Q: What does r2SCAN+U and HSE06 give for Sc2Ti4O9 (Cc)?
A: The elastic constant (C11) is 313 GPa, the elastic constant (C12) is 155 GPa, the elastic constant (C13) is 143 GPa, the elastic constant (C22) is 315 GPa, the elastic constant (C23) is 137 GPa and the elastic constant (C33) is 253 GPa.

Q: What does r²SCAN give for YGa3Al2 (P-3m1)?
A: The elastic constant (C11) is 153 GPa, the elastic constant (C12) is 58.9 GPa, the elastic constant (C13) is 35.3 GPa, the elastic constant (C33) is 140 GPa, the elastic constant (C44) is 57.2 GPa and the elastic constant (C14) is -11.2 GPa.

Q: What does r2SCAN+rVV10 and r2SCAN give for orthorhombic CBTSe (Ama2, No. 40)?
A: The elastic constant (C44) is 19.2 GPa, the elastic constant (C55) is 23.4 GPa and the elastic constant (C66) is 21.9 GPa.

Q: What does r²SCAN give for cubic Tb-Pd-Sn compound TbPd2Sn (Fm-3m, No. 225)?
A: The elastic constant (C11) is 152 GPa, the elastic constant (C12) is 103 GPa and the elastic constant (C44) is 17.4 GPa.

Q: What does r²SCAN give for orthorhombic Y4NS3 (Cmmm, No. 65)?
A: The elastic constant (C44) is 55.6 GPa, the elastic constant (C55) is 108 GPa and the elastic constant (C66) is 50.4 GPa.

Task: estimate the r²SCAN result for orthorhombic Ca-La-Ir-Al compound CaLaIr2Al (Imm2, No. 44).
Answer: elastic constant (C44) 23.9 GPa, elastic constant (C55) 36.4 GPa and elastic constant (C66) 47.1 GPa

Task: estimate the r²SCAN result for AgZn3InS5 (P1).
Answer: elastic constant (C24) 0.0 GPa, elastic constant (C25) 0.1 GPa, elastic constant (C26) 0.1 GPa, elastic constant (C34) -0.1 GPa, elastic constant (C35) -0.1 GPa and elastic constant (C36) 0.2 GPa

Task: estimate the r²SCAN result for TiCoCu (Cmcm).
Answer: elastic constant (C11) 231 GPa, elastic constant (C12) 139 GPa, elastic constant (C13) 123 GPa, elastic constant (C22) 274 GPa, elastic constant (C23) 84.9 GPa and elastic constant (C33) 237 GPa

Task: estimate the r²SCAN result for orthorhombic zinc scandium sulfide ZnSc6S4 (Cmcm, No. 63).
Answer: elastic constant (C11) 161 GPa, elastic constant (C12) 73.9 GPa, elastic constant (C13) 47.6 GPa, elastic constant (C22) 143 GPa, elastic constant (C23) 62.3 GPa and elastic constant (C33) 171 GPa

Task: estimate the r²SCAN result for VZnGa (P4/nmm).
Answer: elastic constant (C11) 142 GPa, elastic constant (C12) 73.5 GPa, elastic constant (C13) 61.6 GPa, elastic constant (C33) 200 GPa, elastic constant (C44) 81.7 GPa and elastic constant (C66) 41.2 GPa

Q: What does r²SCAN give for trigonal Ta-W-Mo compound Ta4W2Mo3 (P-3m1, No. 164)?
A: The elastic constant (C11) is 362 GPa, the elastic constant (C12) is 196 GPa, the elastic constant (C13) is 192 GPa, the elastic constant (C33) is 375 GPa, the elastic constant (C44) is 110 GPa and the elastic constant (C14) is 23.9 GPa.

Q: What does r²SCAN give for monoclinic scandium zirconium phosphide ScZr5P6 (C2/m, No. 12)?
A: The elastic constant (C46) is 40.5 GPa.